r2SCAN+rVV10 shifted to the HSE06 gap predicts that SbH4PO4F6 in C2/c has a refractive index extrapolated to infinite wavelength of 1.46, an electronic contribution to the dielectric constant of 2.13, a refractive index n (λ = 589 nm) of 1.47, a birefringence in the long-wavelength limit of 0.016, an optical birefringence at 589 nm of 0.016 and an Abbe no. of 90.
r2SCAN+rVV10 shifted to the HSE06 gap gives K2CaPaSe4 in P2/m a refractive index extrapolated to infinite wavelength of 2.13, an electronic contribution to the dielectric constant of 4.53, a refractive index n (λ = 589 nm) of 2.22, a birefringence in the long-wavelength limit of 0.116, an optical birefringence at 589 nm of 0.150 and a direct-transition absorption onset at α = 1 × 10⁴ cm⁻¹ of 2.47 eV.
r2SCAN+U+rVV10 shifted to the HSE06 gap predicts that CoClF2 in P-1 has a refractive index extrapolated to infinite wavelength of 1.60, an electronic contribution to the dielectric constant of 2.56, a refractive index n (λ = 589 nm) of 1.62, a birefringence in the long-wavelength limit of 0.249, an optical birefringence at 589 nm of 0.270 and an Abbe no. of 39.
r2SCAN shifted to the HSE06 gap gives EuRhF6 in P-1 a refractive index extrapolated to infinite wavelength of 1.96, an electronic contribution to the dielectric constant of 3.85, a refractive index n (λ = 589 nm) of 2.77, a birefringence in the long-wavelength limit of 0.307, an optical birefringence at 589 nm of 1.014 and a direct-transition absorption onset at α = 1 × 10⁴ cm⁻¹ of 2.28 eV.
r2SCAN+rVV10 shifted to the HSE06 gap predicts that NaLiTl2I4 in P2/m has a refractive index extrapolated to infinite wavelength of 2.19, an electronic contribution to the dielectric constant of 4.80, a refractive index n (λ = 589 nm) of 2.31, a birefringence in the long-wavelength limit of 0.109, an optical birefringence at 589 nm of 0.139 and an Abbe no. of 14.
r2SCAN+rVV10 shifted to the HSE06 gap gives Sr2PbSnSe4 in P2/m a refractive index extrapolated to infinite wavelength of 2.83, an electronic contribution to the dielectric constant of 7.99, a refractive index n (λ = 589 nm) of 3.19, a birefringence in the long-wavelength limit of 0.047, an optical birefringence at 589 nm of 0.091 and a direct-transition absorption onset at α = 1 × 10⁴ cm⁻¹ of 2.22 eV.
r2SCAN+rVV10 shifted to the HSE06 gap gives BiInS3 in Pnma a refractive index extrapolated to infinite wavelength of 2.96, an electronic contribution to the dielectric constant of 8.79, a refractive index n (λ = 589 nm) of 3.31, a birefringence in the long-wavelength limit of 0.182, an optical birefringence at 589 nm of 0.251 and a direct-transition absorption onset at α = 1 × 10⁴ cm⁻¹ of 2.52 eV.
r2SCAN+rVV10 shifted to the HSE06 gap gives Cs4AgAuP2 in C2/m a refractive index extrapolated to infinite wavelength of 2.60, an electronic contribution to the dielectric constant of 6.77, a refractive index n (λ = 589 nm) of 3.23, a birefringence in the long-wavelength limit of 0.449, an optical birefringence at 589 nm of 1.227 and a direct-transition absorption onset at α = 1 × 10⁴ cm⁻¹ of 1.66 eV.
r2SCAN+U shifted to the HSE06 gap gives LiInVCl6 in P-31c a refractive index extrapolated to infinite wavelength of 1.85, an electronic contribution to the dielectric constant of 3.41, a refractive index n (λ = 589 nm) of 1.90, a birefringence in the long-wavelength limit of 0.057, an optical birefringence at 589 nm of 0.083 and an Abbe no. of 18.
r2SCAN+U+rVV10 shifted to the HSE06 gap predicts that CoC8O4F4·4H2O in P-1 has a refractive index extrapolated to infinite wavelength of 1.69, an electronic contribution to the dielectric constant of 2.85, a refractive index n (λ = 589 nm) of 1.73, a birefringence in the long-wavelength limit of 0.287, an optical birefringence at 589 nm of 0.327 and an Abbe no. of 24.
r2SCAN+rVV10 shifted to the HSE06 gap predicts that Li2PbGeCl6 in R3 has a refractive index extrapolated to infinite wavelength of 1.96, an electronic contribution to the dielectric constant of 3.84, a refractive index n (λ = 589 nm) of 2.02, a birefringence in the long-wavelength limit of 0.013, an optical birefringence at 589 nm of 0.017 and an Abbe no. of 23.
r2SCAN+U shifted to the HSE06 gap gives CrCmTeO6 in P-31c a refractive index extrapolated to infinite wavelength of 1.98, an electronic contribution to the dielectric constant of 3.90, a refractive index n (λ = 589 nm) of 2.01, a birefringence in the long-wavelength limit of 0.058, an optical birefringence at 589 nm of 0.063 and an Abbe no. of 38.
r2SCAN shifted to the HSE06 gap gives Na2CoAgH6 in P-3m1 a refractive index extrapolated to infinite wavelength of 1.95, an electronic contribution to the dielectric constant of 3.80, a refractive index n (λ = 589 nm) of 2.03, a birefringence in the long-wavelength limit of 0.331, an optical birefringence at 589 nm of 0.412 and an Abbe no. of 14.
r2SCAN shifted to the HSE06 gap predicts that promethium trifluoride in I4/mmm has a refractive index extrapolated to infinite wavelength of 1.69, an electronic contribution to the dielectric constant of 2.84, a refractive index n (λ = 589 nm) of 1.70, a birefringence in the long-wavelength limit of 0.019, an optical birefringence at 589 nm of 0.020 and an Abbe no. of 83.
r2SCAN+U shifted to the HSE06 gap gives alpha-ferrous sulphate a refractive index extrapolated to infinite wavelength of 1.71, an electronic contribution to the dielectric constant of 2.94, a refractive index n (λ = 589 nm) of 1.73, a birefringence in the long-wavelength limit of 0.020, an optical birefringence at 589 nm of 0.021 and an Abbe no. of 55.
r2SCAN+rVV10 shifted to the HSE06 gap predicts that C19H13N5O2 in Cc has a refractive index extrapolated to infinite wavelength of 1.78, an electronic contribution to the dielectric constant of 3.16, a refractive index n (λ = 589 nm) of 1.83, a birefringence in the long-wavelength limit of 0.218, an optical birefringence at 589 nm of 0.242 and an Abbe no. of 22.